DFT results

C32H34 in P-1 by r2SCAN+rVV10 => energy above hull 123 meV/atom, cohesive energy 4.98 eV/atom, density 1.28 g/cm³
Bi2OI4 in P-1, (100) slab by r2SCAN+rVV10 => surface ionization energy 6.46 eV
Hf3PtSe8 in P-3m1, -4.5% biaxial strain in the (0001) plane, other dimensions held by rev-vdW-DF2 => density of states within about 0.4 eV of the Fermi level 0.199 states/eV per atom, energy relative to the unstrained cell 50.57 meV/atom, mean in-plane stress, positive in tension -7.680 GPa
VRhPt2 in P4/mmm by r²SCAN (remark: metallic, and in good metals electrons carry most of the heat) => bulk over shear modulus 1.92, longitudinal sound speed 5.24 km/s, transverse sound speed 2.90 km/s, mean sound speed 3.24 km/s, Debye temperature 396 K, minimum lattice thermal conductivity 1.0 W/(m K)
AgHg2BS4 in I-42m by r²SCAN => volume 20.9 Å³/atom
AuNi in P4/nmm, pressurized to 6 GPa by PET-OMat-S (machine-learned potential) => lowest optical phonon at the zone centre (negative if imaginary) 79.38 cm⁻¹
Nb4FeGe3 in I4/mcm by r²SCAN => plasma frequency 2.49 eV, rms Fermi velocity 2.86 ×10⁵ m/s, resistivity times mean free path 25.2 ×10⁻¹⁶ Ω m², lowest plasma frequency 2.33 eV, highest plasma frequency 2.77 eV, resistivity times mean free path along best axis 21.1 ×10⁻¹⁶ Ω m²
ZnPdLa2As2O2 in P-4m2 by r²SCAN => formation energy -2.03 eV/atom
P2S5 in C2/c by r2SCAN+rVV10 => energy above hull 39 meV/atom, cohesive energy 3.38 eV/atom, density 2.30 g/cm³ [observed: P2S5 (P-1): density = 2.03 g/cm³ (298 K)]
Zn2PtCr in Fm-3m by r²SCAN => plasma frequency 4.71 eV, rms Fermi velocity 7.51 ×10⁵ m/s, resistivity times mean free path 16.9 ×10⁻¹⁶ Ω m²
Ba4Ga4SnSe12 in P-421c by HSE => theoretical least direct gap 2.43 eV, theoretical band gap with spin-orbit coupling 2.29 eV, theoretical least direct gap with spin-orbit coupling 2.29 eV [observed: band gap = 2.16 eV (tetragonal)]
Gd2CaTe4 in P2/m by r2SCAN+rVV10 (remark: the magnetic order is undecided) => magnetic moment 0.00 μB/atom
Sc3Ru3AsP2 in P-62m by r²SCAN => wavelength (dip in reflectance) 530 nm, reflectance (dip in reflectance) 45 %
SnPd4Ti in C2/m by r²SCAN => elastic constant (C11) 230 GPa, elastic constant (C12) 158 GPa, elastic constant (C13) 119 GPa, elastic constant (C22) 205 GPa, elastic constant (C23) 161 GPa, elastic constant (C33) 193 GPa
InRhHfMg in P4mm, (100) slab, top layer half a layer of RhIn, then MgHf by r²SCAN => work function 3.84 eV
In3AgLa2 in Cm by GGA-PBEsol => resistivity at 300 K 71.0 μΩ cm